Computed values

HfN(100) deposited on Cs2HgO2(001), coincidence cell 2 by r²SCAN+rVV10 → shortest film–substrate distance 1.82 angstrom, interface dipole potential 0.524 eV
Hf2MnIr (space group Fm-3m) by r2SCAN meta-GGA → ΔEf -0.61 eV atom⁻¹
BaF2(110) deposited on IrO2(100) by r²SCAN+rVV10 (remark: this method missed its lab check) → normal component of the film's electronic dielectric tensor 2.30
tetragonal V5RuGe2 (vanadium ruthenium germanide) (space group P-4m2) by HSEsol → density of states N(E) averaged over approximately EF ± 0.2 eV 0.371 states/eV per atom
monoclinic Ca2Li4MgN6Si2 (space group C2/m), missing Mg atom by r²SCAN with HSE06 band edges → (-/2-) charge transition level above the VBM 1.57 eV, (-/2-) charge transition level below the CBM 3.02 eV
tetragonal HfTaWB2 (hafnium tantalum tungsten boride) (space group P4/mbm) by DFT (PBEsol) → volume per atom 12.5 Å3/atom
wolframite-type nickel molybdate (space group P2/c), (001) face, 9.7 Å slab by r2SCAN meta-GGA (remark: not the ground state) → surface electron affinity 5.63 eV
monoclinic SnSe3 (tin selenide) (space group P21/m), at 300 kelvin by r²SCAN+rVV10 → third-order force as a percentage of the second-order force for classical thermal displacements 21, percentage share of four-phonon interactions in the scattering of heat-conducting phonons 12, percent of lattice heat conduction due to interband phonon tunneling 14
CsAlCr2O8 (space group C2/m) by r2SCAN meta-GGA → electron effective mass me* along the b direction 3.8 m_e, effective mass of electrons normal to the (100) plane 4.0 m_e, electron effective mass along c 12 m_e
monoclinic Cu2HfS3 (copper hafnium sulfide) (space group P21/m), holes by r²SCAN with spin–orbit coupling (remark: The undoped crystal's own electrons and holes change the coefficient by 10 μV/K or more up to 10¹⁸ per cm³ at 600 K and up to 10¹⁹ at 900 K, and the second set's often at heavier doping and lower temperature too. Those values hang on the gap, and on giving electrons and holes the same relaxation time. r2SCAN usually makes a gap too narrow) → maximum power factor per unit relaxation time (PF/τ) at room temperature 6.2 ×10¹⁰ W/(m K² s), maximum power factor per unit relaxation time (PF/τ) at 600 K 18 ×10¹⁰ W/(m K² s), maximum power factor per unit relaxation time (PF/τ) at 900 K 33 ×10¹⁰ W/(m K² s)
In6PAs3Sb2 (space group P-4m2) by DFT (PBEsol) (remark: without LO-TO splitting) → ω_max(Γ) 286 cm-1
orthorhombic BaV6O11 (barium vanadium oxide) (space group Cmcm) by HSE06 hybrid DFT → ion-clamped dielectric constant 6.57, refraction index 2.56, n_max − n_min 0.345, reflectivity below the band gap 0.192, optical polarizability 30.4 Å³ per formula unit
orthorhombic Sc6Zn5 intermetallic (space group Immm) by r2SCAN meta-GGA → mean net atomic charge of Sc from Bader analysis 1.39 e, mean net atomic charge of Zn from Bader analysis -1.66 e
MnTi5(PO4)6 (space group P1) by r²SCAN+U → energy above the convex hull 56 meV/atom, crystal density 3.23 g/cm^3
orthorhombic Ni6FeO7 (nickel iron oxide) (space group Amm2) by r²SCAN+U → magnetization M 0.00 μB/atom
Ba2La2Se5 (space group Cmce) by DD-RSH-CAM with spin-orbit coupling → theoretical band gap 2.26 eV